Calculations on the interface of GaAsSb (Sb content 81.25%) with InAs, coherently strained to (001)-oriented GaSb with HSE06+SOC yield a conduction band offset of the second layer with respect to the first layer of -0.632 eV, a valence band offset of the first layer with respect to the second layer of 0.523 eV, a calculated band gap Eg of the first layer of 0.371 eV and a calculated band gap Eg of the second layer of 0.263 eV.

With HSE06+SOC, we obtain for the interface of CdMgTe (Cd content 31.25%) with InGaSb (In content 87.5%), coherently strained to (110)-oriented Cd0.3125Mg0.6875Te (remark: a layer has next to no gap; this method failed a lab check: barrier for electrons) a conduction band offset of the second layer with respect to the first layer of -1.050 eV.

With HSE06+SOC, we obtain for InAs0.9375P0.0625/In0.8125Al0.1875P on InP(001) a conduction band offset of the second layer with respect to the first layer of 0.687 eV, a valence band offset of the first layer with respect to the second layer of 0.600 eV, a calculated band gap Eg of the first layer of 0.388 eV and a calculated band gap Eg of the second layer of 1.676 eV.

Calculations on the interface of K0.5Na0.5TaO3 with BiGa0.5Sc0.5O3, coherently strained to (001)-oriented SrTiO3 with a dielectric-dependent hybrid+SOC (remark: this method failed a lab check: barrier for electrons) yield a conduction band offset of the second layer with respect to the first layer of 0.296 eV.

With HSE06+SOC, we obtain for the interface of Al0.8125Ga0.1875P0.8125Sb0.1875 with AlAsP (P content 37.5%), coherently strained to (001)-oriented AlAs0.625P0.375 a conduction band offset of the second layer with respect to the first layer of 0.032 eV, a valence band offset of the first layer with respect to the second layer of 0.281 eV, a calculated band gap Eg of the first layer of 1.713 eV and a calculated band gap Eg of the second layer of 2.026 eV.

With a dielectric-dependent hybrid+SOC, we obtain for the interface of K0.5Na0.5NbO3 with SrZrO3, coherently strained to (001)-oriented BaTiO3 (remark: this method failed a lab check: barrier for electrons) a conduction band offset of the second layer with respect to the first layer of 2.420 eV.

With HSE06+SOC, we obtain for Cd0.125Mg0.875Te/MgTe on CdTe(001) a conduction band offset of the second layer with respect to the first layer of 0.197 eV, a valence band offset of the first layer with respect to the second layer of 0.097 eV, a calculated band gap Eg of the first layer of 2.640 eV and a calculated band gap Eg of the second layer of 2.935 eV.

With HSE06+SOC, we obtain for the interface of InPSb (Sb content 6.25%) with HgCdS (Hg content 43.75%), coherently strained to (110)-oriented InP0.9375Sb0.0625 (remark: this method failed a lab check: barrier for electrons) a conduction band offset of the second layer with respect to the first layer of -0.512 eV.